1. C16H12K2N4O22U (P-1): r2SCAN+U rigidity modulus 8.8 GPa, Young's modulus of elasticity 22.6 GPa, Poisson coefficient 0.29, crystal density 2.36 g/cc, incompressibility K 12.2 GPa, universal anisotropy factor AU 6.8
2. hexagonal Ta₄AuC₂P (P6̄m2): DFT-r2SCAN rigidity modulus 123 GPa, Young's modulus of elasticity 316 GPa, Poisson coefficient 0.28, crystal density 14.3 g/cc, incompressibility K 240 GPa, universal anisotropy factor AU 0.02
3. hexagonal Y₅CuPb₃ (P6₃/mcm): DFT-r2SCAN rigidity modulus 39 GPa, Young's modulus of elasticity 96 GPa
4. Zr5As2Te4 (R-3m): DFT-r2SCAN rigidity modulus 27 GPa, Young's modulus of elasticity 68 GPa
5. orthorhombic ScMn₂Al₁₀ (Cmcm): DFT-r2SCAN rigidity modulus 58.6 GPa, Young's modulus of elasticity 145 GPa, Poisson coefficient 0.24, crystal density 3.46 g/cc, incompressibility K 92.6 GPa
6. cubic AcPb₃ (Pm3̄m): DFT-r2SCAN rigidity modulus 17 GPa, Young's modulus of elasticity 47 GPa
7. trigonal La₂Pt₆Zn (P3̄m1): DFT-r2SCAN rigidity modulus 40.5 GPa, Young's modulus of elasticity 111 GPa, Poisson coefficient 0.38, crystal density 14.7 g/cc, incompressibility K 149 GPa, universal anisotropy factor AU 1.6
8. rhombohedral Sc₈CAs₃S₃ (R3̄m): DFT-r2SCAN rigidity modulus 61.4 GPa, Young's modulus of elasticity 149 GPa, Poisson coefficient 0.22, crystal density 3.93 g/cc, incompressibility K 87.8 GPa, universal anisotropy factor AU 0.32